DFT results

We ran r2SCAN on orthorhombic Pt3RuNi2 in Cmmm and found that its E_hull is 56 meV/atom, its energy of cohesion is 5.49 eV/atom, its density of states at the Fermi energy is 1.07 per eV per atom, its unrenormalised electronic heat capacity coefficient is 15.12 mJ/(mol K²), its ρ_calc is 16.37 g/cm^3 and its spin-orbit-corrected formation energy per atom is -0.048 eV/atom.

When tetragonal RhMnV2 in P4/mmm is calculated with r2SCAN, the E_hull is 93 meV/atom, the energy of cohesion is 4.77 eV/atom, the density of states at the Fermi energy is 0.79 per eV per atom, the unrenormalised electronic heat capacity coefficient is 7.44 mJ/(mol K²) and the ρ_calc is 7.98 g/cm^3.

When tetragonal InRh2Nd2 in P4/mbm is calculated with r2SCAN, the E_hull is 25 meV/atom, the density of states at the Fermi energy is 0.61 per eV per atom, the unrenormalised electronic heat capacity coefficient is 7.15 mJ/(mol K²) and the ρ_calc is 8.96 g/cm^3.

We ran r2SCAN on orthorhombic ReUC2 in Pnma and found that its E_hull is 0.0 meV/atom, its energy of cohesion is 7.32 eV/atom, its density of states at the Fermi energy is 0.48 per eV per atom, its unrenormalised electronic heat capacity coefficient is 4.56 mJ/(mol K²), its ρ_calc is 15.09 g/cm^3 and its spin-orbit-corrected formation energy per atom is -0.292 eV/atom.

We ran r2SCAN+rVV10 on monoclinic TiPdSe2 in P2_1/c and found that its E_hull is 128 meV/atom, its energy of cohesion is 4.56 eV/atom, its density of states at the Fermi energy is 0.04 per eV per atom, its unrenormalised electronic heat capacity coefficient is 0.40 mJ/(mol K²) and its ρ_calc is 6.00 g/cm^3.

When Th2Ni17-type Co17Yb2 is calculated with r2SCAN, the E_hull is 0.0 meV/atom, the energy of cohesion is 4.48 eV/atom, the density of states at the Fermi energy is 0.99 per eV per atom, the unrenormalised electronic heat capacity coefficient is 44.3 mJ/(mol K²), the ρ_calc is 9.47 g/cm^3 and the spin-orbit-corrected formation energy per atom is -0.044 eV/atom. When Co17Yb2 (P63/mmc) is measured, the density is 9.248 g/cm³ (Th2Ni17 type, X-ray density).

When cubic SnZnCo2 in Fm-3m is calculated with r2SCAN, the E_hull is 117 meV/atom, the energy of cohesion is 3.46 eV/atom, the density of states at the Fermi energy is 0.40 per eV per atom, the unrenormalised electronic heat capacity coefficient is 3.76 mJ/(mol K²), the ρ_calc is 9.46 g/cm^3 and the spin-orbit-corrected formation energy per atom is 0.089 eV/atom.

When CaMgCu2Ge2 in P-3m1 is calculated with r2SCAN, the E_hull is 37 meV/atom, the energy of cohesion is 3.59 eV/atom, the density of states at the Fermi energy is 0.33 per eV per atom, the unrenormalised electronic heat capacity coefficient is 4.68 mJ/(mol K²) and the ρ_calc is 5.27 g/cm^3.

We ran r2SCAN on rhombohedral Hf4C2Te in R-3m and found that its E_hull is 112 meV/atom, its energy of cohesion is 6.93 eV/atom, its density of states at the Fermi energy is 0.49 per eV per atom, its unrenormalised electronic heat capacity coefficient is 8.05 mJ/(mol K²), its ρ_calc is 11.95 g/cm^3 and its spin-orbit-corrected formation energy per atom is -0.790 eV/atom.

We ran r2SCAN on cubic Ni20Sc3P6 in Fm-3m and found that its E_hull is 11 meV/atom, its energy of cohesion is 4.94 eV/atom, its density of states at the Fermi energy is 0.41 per eV per atom, its unrenormalised electronic heat capacity coefficient is 27.8 mJ/(mol K²) and its ρ_calc is 7.36 g/cm^3.

We ran r2SCAN on cubic PdIrSc2 in Fm-3m and found that its E_hull is 0.0 meV/atom, its energy of cohesion is 5.86 eV/atom, its density of states at the Fermi energy is 0.47 per eV per atom, its unrenormalised electronic heat capacity coefficient is 4.48 mJ/(mol K²), its ρ_calc is 9.41 g/cm^3 and its spin-orbit-corrected formation energy per atom is -1.028 eV/atom.

When orthorhombic Am2CuRbS4 in Cmcm is calculated with r2SCAN, the E_hull is 0.0 meV/atom, the energy of cohesion is 4.30 eV/atom, the density of states at the Fermi energy is 0.61 per eV per atom, the unrenormalised electronic heat capacity coefficient is 11.44 mJ/(mol K²), the ρ_calc is 6.47 g/cm^3 and the spin-orbit-corrected formation energy per atom is -1.696 eV/atom.

We ran r2SCAN on orthorhombic In7Mg5Sr in Imm2 and found that its E_hull is 38 meV/atom, its energy of cohesion is 2.30 eV/atom, its density of states at the Fermi energy is 0.35 per eV per atom, its unrenormalised electronic heat capacity coefficient is 10.5 mJ/(mol K²) and its ρ_calc is 5.20 g/cm^3.

We ran r2SCAN on orthorhombic Al3Ru2Ni in Cmmm and found that its E_hull is 0.0 meV/atom, its energy of cohesion is 5.45 eV/atom, its density of states at the Fermi energy is 0.22 per eV per atom, its unrenormalised electronic heat capacity coefficient is 3.12 mJ/(mol K²) and its ρ_calc is 7.40 g/cm^3.

When monoclinic RhAlLi4O6 in C2 is calculated with r2SCAN, the E_hull is 11 meV/atom, the energy of cohesion is 4.75 eV/atom, the density of states at the Fermi energy is 0.19 per eV per atom, the unrenormalised electronic heat capacity coefficient is 5.3 mJ/(mol K²) and the ρ_calc is 4.14 g/cm^3.

We ran r2SCAN+U on trigonal NiCu2Rb3Cl9 in P-3m1 and found that its E_hull is 61 meV/atom, its density of states at the Fermi energy is 0.16 per eV per atom, its unrenormalised electronic heat capacity coefficient is 5.7 mJ/(mol K²) and its ρ_calc is 3.66 g/cm^3.

We ran r2SCAN on rhombohedral In2Sc2S in R-3m and found that its E_hull is 103 meV/atom, its energy of cohesion is 4.19 eV/atom, its density of states at the Fermi energy is 0.56 per eV per atom, its unrenormalised electronic heat capacity coefficient is 6.60 mJ/(mol K²) and its ρ_calc is 5.17 g/cm^3.

When Y6Zn5Al in Cmmm is calculated with r2SCAN, the E_hull is 4 meV/atom, the energy of cohesion is 3.37 eV/atom, the density of states at the Fermi energy is 0.86 per eV per atom, the unrenormalised electronic heat capacity coefficient is 24.4 mJ/(mol K²) and the ρ_calc is 5.38 g/cm^3.

When rhombohedral La3Ca2 in R-3m is calculated with r2SCAN, the E_hull is 19 meV/atom, the energy of cohesion is 3.17 eV/atom, the density of states at the Fermi energy is 1.07 per eV per atom, the unrenormalised electronic heat capacity coefficient is 12.55 mJ/(mol K²) and the ρ_calc is 4.10 g/cm^3.

We ran r2SCAN on Ba5Mg3 in P4/mmm and found that its E_hull is 8 meV/atom, its energy of cohesion is 1.96 eV/atom, its density of states at the Fermi energy is 0.89 per eV per atom, its unrenormalised electronic heat capacity coefficient is 16.72 mJ/(mol K²) and its ρ_calc is 3.23 g/cm^3.

When monoclinic ZnAu4Ag in C2/m is calculated with r2SCAN, the E_hull is 28 meV/atom, the energy of cohesion is 3.10 eV/atom, the density of states at the Fermi energy is 0.26 per eV per atom, the unrenormalised electronic heat capacity coefficient is 3.72 mJ/(mol K²), the ρ_calc is 15.7 g/cm^3 and the spin-orbit-corrected formation energy per atom is -0.100 eV/atom.

We ran r2SCAN on Sc4HfAl2 in R-3m and found that its E_hull is 88 meV/atom, its energy of cohesion is 4.47 eV/atom, its density of states at the Fermi energy is 0.87 per eV per atom, its unrenormalised electronic heat capacity coefficient is 14.42 mJ/(mol K²), its ρ_calc is 4.56 g/cm^3 and its spin-orbit-corrected formation energy per atom is -0.235 eV/atom.

When hexagonal NiNdP in P6_3/mmc is calculated with r2SCAN, the E_hull is 10 meV/atom, the density of states at the Fermi energy is 0.61 per eV per atom, the unrenormalised electronic heat capacity coefficient is 4.35 mJ/(mol K²) and the ρ_calc is 7.09 g/cm^3.

When orthorhombic PtPdNi2 in Pmmm is calculated with r2SCAN, the E_hull is 27 meV/atom, the energy of cohesion is 4.83 eV/atom, the density of states at the Fermi energy is 1.20 per eV per atom, the unrenormalised electronic heat capacity coefficient is 11.36 mJ/(mol K²), the ρ_calc is 13.36 g/cm^3 and the spin-orbit-corrected formation energy per atom is -0.051 eV/atom.